AuAgPdY in F-43m
functional: r²SCAN
Y 4d partial density of states at the Fermi level per eV per Y atom: 0.64
Pd 4d partial density of states at the Fermi level per eV per Pd atom: 0.14
Ag 4d partial density of states at the Fermi level per eV per Ag atom: 0.040
Au 5d partial density of states at the Fermi level per eV per Au atom: 0.067

Rh2CoFe5 in I4/mmm
functional: r²SCAN
Fe 3d partial density of states at the Fermi level per eV per Fe atom: 0.18
Co 3d partial density of states at the Fermi level per eV per Co atom: 0.070
Rh 4d partial density of states at the Fermi level per eV per Rh atom: 0.11

Be3LaP3 in Pnma
functional: r²SCAN
La 5d partial density of states at the Fermi level per eV per La atom: 0.041
La 4f partial density of states at the Fermi level per eV per La atom: 0.005
P 3p partial density of states at the Fermi level per eV per P atom: 0.017

Mn6V5Nb in Cmmm
functional: r²SCAN
Nb 4d partial density of states at the Fermi level per eV per Nb atom: 0.65
V 3d partial density of states at the Fermi level per eV per V atom: 0.53
Mn 3d partial density of states at the Fermi level per eV per Mn atom: 0.42

InCuPdRh in F-43m
functional: r²SCAN
Rh 4d partial density of states at the Fermi level per eV per Rh atom: 0.28
Pd 4d partial density of states at the Fermi level per eV per Pd atom: 0.075
Cu 3d partial density of states at the Fermi level per eV per Cu atom: 0.12
In 5s partial density of states at the Fermi level per eV per In atom: 0.032
In 5p partial density of states at the Fermi level per eV per In atom: 0.16

Al2Ca3Ge4 in C2/m
functional: r²SCAN
Ca 3d partial density of states at the Fermi level per eV per Ca atom: 0.022
Al 3p partial density of states at the Fermi level per eV per Al atom: 0.008
Ge 4s partial density of states at the Fermi level per eV per Ge atom: 0.003
Ge 4p partial density of states at the Fermi level per eV per Ge atom: 0.016

InRh2Mg in Fm-3m
functional: r²SCAN
Rh 4d partial density of states at the Fermi level per eV per Rh atom: 0.46
In 5s partial density of states at the Fermi level per eV per In atom: 0.042
In 5p partial density of states at the Fermi level per eV per In atom: 0.19

Sn4Ba in I4/mmm
functional: r²SCAN
Ba 5d partial density of states at the Fermi level per eV per Ba atom: 0.34
Sn 5s partial density of states at the Fermi level per eV per Sn atom: 0.095
Sn 5p partial density of states at the Fermi level per eV per Sn atom: 0.32